First-principles data

According to r²SCAN, Rb3Na6SbAs2O12 (I222, orthorhombic) has a unit cell volume of 771.7 Å³ and a number of atoms in the cell of 48.

At the GGA-PBEsol level, Zr6WSb2 (P-62m) shows a conventional cell volume of 192.8 Å³ and a number of atoms in the cell of 9.

At the DFT-LDA level, B4Al2N5P (P3m1) shows a cell volume V of 98.89 Å³, a number of formula units Z of 1 and a volume per atom of 8.241 Å³.

At the PET-MAD-S 1.6 (machine-learned potential) level, Rb2AuCl (Cmcm, orthorhombic) shows a unit cell volume (16 atoms) of 584.8 Å³.

According to r²SCAN, Y3Zr2Sn3 (P63/mcm) has a cell volume V of 413.9 Å³, a number of atoms in the cell of 16 and a volume per atom of 25.87 Å³.

According to r²SCAN0, perovskite holmium orthocobaltite has a unit cell volume (20 atoms) of 197.8 Å³.

According to r²SCAN, Mg4Rh2H11 (P4mm, tetragonal) has a unit cell volume (Z = 1) of 143.0 Å³ and a volume per atom of 8.410 Å³.

According to PET-OMat-S (machine-learned potential), chromium(III) nitride (CrN) (P6_3/mmc, hexagonal) has a cell volume V of 32.87 Å³ and a number of formula units Z of 2.

At the r²SCAN level, Ag2HfO3 (Immm, orthorhombic) shows a unit cell volume of 158.9 Å³ and a number of atoms in the cell of 12.

At the DFT-LDA level, SbAlO3 (P4mm) shows a unit-cell volume (5 atoms) of 55.25 Å³.

At the r²SCAN+rVV10 level, Li2ZnSe2 (P3m1, trigonal) shows a volume of the conventional unit cell of 93.70 Å³ and a number of atoms in the cell of 5.

According to HSE, ZnCuAg4 (C2/m, monoclinic) has a conventional cell volume (Z = 2) of 195.2 Å³.

According to r²SCAN, Lu2O2(O2) (P-3m1, trigonal) has a cell volume of 76.92 Å³ and a number of formula units Z of 1.

At the r²SCAN+rVV10 level, CrRhTe4 (P2/m, monoclinic) shows a volume of the conventional unit cell of 150.1 Å³, a number of formula units Z of 1 and a volume per atom of 25.01 Å³.

At the PET-MAD-S 1.6+D3(BJ) (machine-learned potential) level, LuHBrI (P-3m1, trigonal) shows a volume of the unit cell (Z = 2) of 181.4 Å³.

At the TPSS level, Pd2InAl (P6_3/mmc, hexagonal) shows a unit cell volume (8 atoms) of 135.4 Å³.

According to HSEsol, 1T-zirconium(IV) selenide has a unit cell volume (3 atoms) of 76.08 Å³.

At the GGA-PBE level, SrMn12Fe (Fm-3c, cubic) shows a unit-cell volume of 1401 Å³, a number of atoms in the cell of 112 and a volume per atom of 12.51 Å³.

At the r²SCAN+rVV10 level, Ge4Te3S (Pmn2_1, orthorhombic) shows a cell volume V of 412.8 Å³ and a number of atoms in the cell of 16.

According to BEEF-vdW, Mo3S2Se4 (P-3m1, trigonal) has a cell volume V (Z = 1) of 191.1 Å³.

At the HSE level, InGa3P2As2 (Cm, monoclinic) shows a cell volume V of 730.7 Å³ and a number of formula units Z of 4.

At the rev-vdW-DF2 level, SnMo3Se8 (Imm2, orthorhombic) shows a unit-cell volume of 545.2 Å³ and a number of atoms in the cell of 24.

According to r²SCAN, Hf3ZrN4 (Pm-3m, cubic) has a unit cell volume (8 atoms) of 93.00 Å³.

According to r²SCAN, SnGeC4 (P3m1) has a unit-cell volume of 133.1 Å³, a number of atoms in the cell of 12 and a volume per atom of 11.09 Å³.